r²SCAN+rVV10 predicts that amorphous 82SiO₂–10GeO₂–8CaO (mol%) (remark: a learned potential made the glass; the cells have voids) has a vibrational entropy at 300 K of 1.82 k_B per atom and a zero-point energy of 99.6 meV/atom.
r²SCAN predicts that LaGaTeO6 (space group P-31c) has a vibrational entropy (50 K) of 13.5 J/(mol K), a vibrational entropy (100 K) of 45.9 J/(mol K), a vibrational entropy (200 K) of 114.3 J/(mol K), a vibrational entropy (298 K) of 174.6 J/(mol K), a vibrational entropy (600 K) of 306.9 J/(mol K) and a vibrational entropy (1000 K) of 415.8 J/(mol K).
r²SCAN+rVV10 predicts that β-BiKP2Se6 has an isochoric heat capacity (50 K) of 103 J/(mol K), an isochoric heat capacity (100 K) of 167 J/(mol K), an isochoric heat capacity (200 K) of 213 J/(mol K), an isochoric heat capacity (298 K) of 230 J/(mol K), an isochoric heat capacity (600 K) of 244 J/(mol K) and an isochoric heat capacity (1000 K) of 247 J/(mol K).
r²SCAN gives Cr6V5Ti (space group Immm) an energy above hull of 44 meV/atom, a cohesive energy of 4.04 eV/atom, a states at Fermi level of 0.99 per eV per atom, an unenhanced Sommerfeld coefficient of 28.0 mJ/(mol K²) and a density of 6.43 g/cm³.
PBEsol+DMFT gives V3HfS3Se5 (space group P3m1) (in the unit cell of HfSn3S3Se5) an electronic heat capacity coefficient γ of 217.9 mJ/(mol K²).
r²SCAN gives OsPb2LiO6 (space group P2_1/c) an energy above hull of 0.0 meV/atom, a cohesive energy of 4.60 eV/atom, a states at Fermi level of 0.27 per eV per atom, an unenhanced Sommerfeld coefficient of 6.4 mJ/(mol K²), a density of 9.36 g/cm³ and a formation energy with spin-orbit coupling of -1.301 eV/atom.
r²SCAN gives a-W0.51Y0.2Al0.12P0.17 (remark: a learned potential made the glass; the alloy has partly unmixed) a states at Fermi level of 0.56 per eV per atom and a bare Sommerfeld coefficient of 1.6 ×10⁻⁴ k_B/K per atom.
r²SCAN+rVV10 predicts that Ba2MgRh (space group R3m) has an energy above hull of 88 meV/atom, a cohesive energy of 3.19 eV/atom, a states at Fermi level of 0.66 per eV per atom, an unenhanced Sommerfeld coefficient of 6.28 mJ/(mol K²) and a density of 4.37 g/cm³.